Computed values

| crystal | space group | system | observed | functional | remark | result |
|---|---|---|---|---|---|---|
| AgAu₆Mg₅ | Immm, orthorhombic | - | - | r2SCAN | - | calculated E_gap 0.00 eV |
| NbPd₃Zn₂ | P4/mmm, tetragonal | - | - | r2SCAN | - | average volume per atom 14.7 A^3/atom |
| F₆NiSn | R-3, rhombohedral | under uniaxial strain of -3% in the [0001] direction, other dimensions fixed | - | r2SCAN | without LO-TO splitting | highest-frequency Γ mode without LO–TO splitting 619 cm^-1 |
| Cl₂Cs₂I₄Re | C2/m, monoclinic | - | - | r2SCAN+rVV10 | - | V_zz(Cs) -0.49 ×10²¹ V/m²; cesium electric field gradient (EFG) asymmetry parameter 0.58; size of the Cs NMR quadrupolar coupling C_Q 0.041 MHz; highest NQR transition frequency for Cs 0.008 MHz; V_zz(Re) -13.2 ×10²¹ V/m²; rhenium electric field gradient (EFG) asymmetry parameter 0.02 |
| tetradymite-type Sb2Te2Se | R-3m | - | - | r2SCAN+rVV10 | - | ratio of bulk modulus to shear modulus 1.56; longitudinal acoustic velocity 3.05 km/s; shear wave velocity 1.80 km/s; mean sound velocity v_m 1.99 km/s; Debye temperature (Θ_D) 189 K; minimum lattice thermal conductivity κ_min 0.37 W m-1 K-1 |
| Nb2RuSi2 | C2/m | - | - | r2SCAN | - | distance between the nearest ruthenium and silicon atoms 2.28 Å; nearest-neighbour Si–Si distance 2.36 Å; distance between the nearest niobium and silicon atoms 2.62 Å |
| ordered Ba₀.₅Sr₀.₅CuSeF | P4mm, tetragonal | substitutional vanadium on the copper site, growth conditions most conducive to defect formation | - | r2SCAN with HSE06 band edges | - | formation energy for E_F in the middle of the band gap 2.99 eV |
| cristobalite-like germanium(IV) selenide | I-42d, tetragonal | - | GeSe2 (amorphous): optical gap = 2.2 eV (optical absorption) | GW (G0W0@r2SCAN) | - | calculated E_gap 2.77 eV |
| AlTiZn | P-6m2, hexagonal | - | - | r2SCAN | - | colour parameter L* 71; color coordinate a* 4; colour coordinate b* 3; chroma (C*_ab) 5 |
| Lu₂O₇Ta₂ | Fd-3m, cubic | - | - | r2SCAN | - | distance between the nearest tantalum and oxygen atoms 2.05 Å; distance between the nearest lutetium and oxygen atoms 2.20 Å |
| MnO₆PtSr | P312, trigonal | - | - | r2SCAN + SOC | may be wrong, to judge by measurements | magneto-crystalline anisotropy energy density K_MCA -55.7 MJ/m³; magnetic anisotropy energy (MAE) -21 meV per magnetic atom |
| B₄Ir₃La₂Rh₃ | P2/m, monoclinic | - | - | r2SCAN | - | colour parameter L* 76; color coordinate a* 3; colour coordinate b* 6; chroma (C*_ab) 7 |